Simulation summary

Calculations on monoclinic AgInCl5 (#15) with r²SCAN+rVV10 shifted to the HSE06 gap yield a refractive index at 589 nm (perpendicular to the bc plane) of 2.08, a refractive index at 589 nm (along b) of 2.38 and a refractive index at 589 nm (along c) of 2.87.